DFT results

DFT (r2SCAN) run on La3 Ni1 (Pnma) finished: 1D u_rms(La) at 0 K = 0.046 angstrom, 1D u_rms(Ni) at 0 K = 0.061 angstrom